{"formula": "C₂NS₃Sc₆(101̄) surface", "sg": "C2/m", "case": "terminated by 3 Sc over C₂NS₃", "xc": "r²SCAN", "work function [eV]": 3.11}
{"formula": "Co₄CuNb", "sg": "F4̄3m", "xc": "r²SCAN", "mean Bader basin volume (Nb) [Å³]": 13.6, "mean Bader basin volume (Co) [Å³]": 11.7, "mean Bader basin volume (Cu) [Å³]": 12.5}
{"formula": "CdTe (cadmium telluride)", "case": "tungsten on the cadmium site", "xc": "DD-RSH-CAM", "emission width at 300 K (electron capture at charge +2) [eV]": 0.30}
{"formula": "AlCl₃ (aluminum trichloride)", "sg": "R3̄", "case": "nanosheet, number of layers: 2", "xc": "r2SCAN+rVV10", "mean electron effective mass [m_e]": 1.38}